First-principles data

| formula | space group | method | formation enthalpy [eV atom⁻¹] |
|---|---|---|---|
| CeNi2Al3 | P6/mmm | revPBE | -0.60 |